{"compound": "BaFe2O4", "space_group": "Cmc21", "method": "r2SCAN", "total spin moment [μB/formula unit]": 0.00}
{"compound": "PdTl2", "space_group": "Fm-3m", "method": "r2SCAN+rVV10", "total spin moment [μB/formula unit]": 0.00}
{"compound": "Lu3YO6", "space_group": "R3", "method": "HSE06", "total spin moment [μB/formula unit]": 0.00}
{"compound": "Tl2Mg3Cl8", "space_group": "C2/m", "method": "r2SCAN+rVV10", "total spin moment [μB/formula unit]": 0.00}
{"compound": "NaHgAsO4", "space_group": "Cmcm", "method": "r2SCAN", "total spin moment [μB/formula unit]": 0.00}
{"compound": "ThBeC", "space_group": "Cmcm", "method": "rev-vdW-DF2", "total spin moment [μB/formula unit]": 0.00}
{"compound": "Mn4Rh4CuIr3Si4", "space_group": "P-43m", "method": "HISS", "remark": "another spin order may be lower", "total spin moment [μB/formula unit]": 19.26}
{"compound": "K2AgAuH6", "space_group": "I4/mmm", "method": "HSE06", "total spin moment [μB/formula unit]": 0.00}
{"compound": "RhCo4", "space_group": "I4/m", "method": "r2SCAN+SOC", "total spin moment [μB/formula unit]": 8.36}
{"compound": "SnP2S6", "space_group": "R3", "method": "r2SCAN+rVV10", "total spin moment [μB/formula unit]": 0.00}
{"compound": "Ag2HgGeTe3Se", "space_group": "Cm", "method": "r2SCAN+rVV10", "total spin moment [μB/formula unit]": 0.00}
{"compound": "MnRh2Ga", "space_group": "Fm-3m", "method": "rSCAN", "remark": "other calculations of this phase find no net moment", "total spin moment [μB/formula unit]": 4.30}
{"compound": "UCuGa", "space_group": "P63/mmc", "method": "PBEsol+SOC", "remark": "other calculations of this phase find no net moment", "total spin moment [μB/formula unit]": 2.18}
{"compound": "NaSr3SbO6", "space_group": "R-3c", "method": "r2SCAN", "total spin moment [μB/formula unit]": 0.00}
{"compound": "Re3FeIr2", "space_group": "P-6m2", "method": "r2SCAN", "total spin moment [μB/formula unit]": 0.00}
{"compound": "KAlBi", "space_group": "Amm2", "method": "r2SCAN", "total spin moment [μB/formula unit]": 0.00}